Simulation summary

* PdIrF<sub>8</sub> (Imm2): DFT (PBE) volume of the unit cell 288.2 Å³, number of atoms in the cell 20
* ScHfNi<sub>4</sub>Si<sub>2</sub> (Amm2): hybrid DFT (HSE06) volume of the unit cell (16 atoms) 215.1 Å³, volume per atom 13.44 Å³